Calculated properties

Formula; Symmetry; System; Theory; Result
Be; P63/mmc; +0.75% biaxial strain in the (10-10) plane; r2SCAN; "density of states within about 0.2 eV of the Fermi energy 0.057 states/eV per atom; direction-averaged Drude plasma frequency 5.805 eV; direction-averaged ρλ 19.71 10⁻¹⁶ Ω m²; strain energy 0.924 meV per atom; average in-plane stress (tensile positive) 2.493 GPa"
BaCu2O3; Cmmm; double counting: following, kelvin: 600; PBEsol+DMFT at 600 K, paramagnetic; "maximum persistent local moment μ_loc (one Cartesian component, paramagnetic DMFT) 0.8 μB; max. local √⟨m_z²⟩ (DMFT) 0.92 μB"
SiIBr; Pnma; -; r²SCAN+D4; total (electronic + ionic) dielectric constant 4.9
Al2Rb2As2O7; R-3m; -; r2SCAN; "calculated density 3.54 g/cm³; E_hull (compound itself excluded from the hull) 17 meV per atom; cohesive energy Ec 4.94 eV per atom"